r²SCAN+U predicts that Na2NiIO6 [P21/c, no. 14] has a cell volume (Z = 2) of 219.6 Å³. r²SCAN+rVV10 gives Li2Se [P42/mnm, no. 136] a conventional cell volume of 124.9 Å³ and a number of atoms in the cell of 6. mBEEF predicts that NaCl-type HgSe has a unit cell volume (Z = 4) of 189.0 Å³. r²SCAN+rVV10 gives H10B2N2 [Pc, no. 7] a unit cell volume of 201.3 Å³ and a number of formula units Z of 2.